formula & symmetry & experiment & functional & formation energy [eV/atom] \\
\hline
B8 barium monoxide & - & BaO (Fm-3m): formation enthalpy = -553.5 kJ/mol & DFT-r2SCAN & -2.7 \\
Pb3Cu2O5 & Immm & - & SevenNet-l3i5 (machine-learned potential) & -0.8 \\